{"formula": "half-Heusler TiIrAs", "case": "at 4 gigapascals", "xc": "PET-OMAD-S (machine-learned potential)", "lowest optical phonon at the zone centre (negative if imaginary) [cm⁻¹]": 199.4}
{"formula": "orthorhombic SrCd2Pt intermetallic", "sg": "Cmcm, orthorhombic", "xc": "PET-OMat-S (machine-learned potential)", "lowest optical phonon at the zone centre (negative if imaginary) [cm⁻¹]": 49.88}